compound; symmetry; functional; remark; result
AuCuSn2; No. 148; DFT-LDA; -; "conventional cell volume (hexagonal axes) 717.4 Å³; number of atoms in the cell 36; volume per atom 19.93 Å³"
half-Heusler NiMnSb; -; SevenNet-l3i5 (machine-learned potential); -; conventional cell volume (Z = 4) 204.7 Å³
Sc2NbVSi2; P-4m2; optB88-vdW; doubtful; "conventional cell volume (Z = 1) 105.2 Å³; volume per atom 17.53 Å³"
BiS (bismuth monosulfide); No. 225; PET-OMAD-S (machine-learned potential); -; "conventional cell volume 201.1 Å³; number of atoms in the cell 8; volume per atom 25.14 Å³"
LaCo2B2; Fddd; DFT (PBEsol); -; "conventional cell volume 501.6 Å³; number of formula units Z 8"
CdGePSb; No. 24; r2SCAN meta-GGA; -; conventional cell volume (16 atoms) 427.5 Å³
GaAlNSb; No. 187; DFT (PBE); -; "conventional cell volume 83.94 Å³; number of formula units Z 1"
RbMg6(BF4)F12; No. 12; r2SCAN meta-GGA; -; "conventional cell volume (Z = 4) 1285 Å³; volume per atom 13.39 Å³"
SiGe; No. 44; GFN1-xTB (tight binding); -; "conventional cell volume 277.8 Å³; number of atoms in the cell 12; volume per atom 23.15 Å³"
MgPt2Zn4; P42/mnm; r2SCAN meta-GGA; -; "conventional cell volume 221.9 Å³; number of formula units Z 2"
Sr9Cd4Bi9; No. 55; HISS; -; "conventional cell volume 1542 Å³; number of atoms in the cell 44"
Zr2W2C3; No. 166; DFT (PBEsol); -; "conventional cell volume (hexagonal axes) 260.7 Å³; number of formula units Z 3"
BiBa2NbO6; No. 123; SevenNet-l3i5 (machine-learned potential); -; conventional cell volume (10 atoms) 163.9 Å³
Ca3Al2P4; C2/c; r2SCAN meta-GGA; -; "conventional cell volume 801.4 Å³; number of atoms in the cell 36"
hcp iridium; No. 194; vdW-DF-cx; -; "conventional cell volume 28.56 Å³; number of atoms in the cell 2"
NaCl (sodium chloride); -; r2SCAN+D3; -; conventional cell volume (Z = 4) 171.4 Å³
Cr2Rh; No. 227; DFT-LDA; -; conventional cell volume (24 atoms) 281.7 Å³
HfTeHF; No. 47; PET-MAD-S 1.6 (machine-learned potential); -; "conventional cell volume (4 atoms) 90.81 Å³; volume per atom 22.70 Å³"
SrIrZnGa; No. 160; PET-OMat-S (machine-learned potential); -; conventional cell volume (hexagonal axes, 12 atoms) 276.6 Å³
HoH2; Fm-3m; r2SCAN meta-GGA; -; conventional cell volume (12 atoms) 135.7 Å³
HgCd2F6; No. 139; r2SCAN meta-GGA; -; "conventional cell volume (Z = 2) 241.7 Å³; volume per atom 13.43 Å³"
HfZrGe2O8; No. 25; DFT (PBEsol); -; "conventional cell volume 125.4 Å³; number of formula units Z 1"
Co3TeO8; No. 166; r2SCAN+U+rVV10; -; "conventional cell volume (hexagonal axes) 380.5 Å³; number of formula units Z 3"
K2TeCl4I2; No. 139; SevenNet-l3i5 (machine-learned potential); -; "conventional cell volume 647.3 Å³; number of formula units Z 2; volume per atom 35.96 Å³"